When Na4RaP2 [R-3m] is calculated with DFT (PBEsol), the lowest Γ-point phonon frequency excluding acoustic modes (imaginary reported as negative) is 57.12 cm-1.
When electron carriers in RbLi(BH4)2 [Cmc21] is calculated with HSE06 + spin-orbit coupling, the thermoelectric power (TEP) at 900 K with doping of 1e+18 per cubic centimetre is -585 uV/K, the thermoelectric power (TEP) at 900 K with doping of 1e+19 per cubic centimetre is -387 uV/K, the thermoelectric power (TEP) at 900 K with doping of 1e+20 per cubic centimetre is -198 uV/K and the thermoelectric power (TEP) at 900 K with doping of 1e+21 per cubic centimetre is -57 uV/K.
We ran a search for surface states (r2SCAN) on BaPb(BO3)2 [R-3] (face: (1 0 4), atoms: as cut) and found that its calculated total in-gap energy width of surface states is 1.95 eV, its calculated extent of occupied surface states into the band gap is 1.09 eV and its calculated band gap narrowing due to unoccupied surface states is 0.86 eV.
We ran r2SCAN with HSE06 band edges on a silver-site vacancy (VAg) in AgCuO2 [C2/m] and found that its ε(0/-) − Ev is 0.10 eV and its Ec − ε(0/-) is 0.79 eV.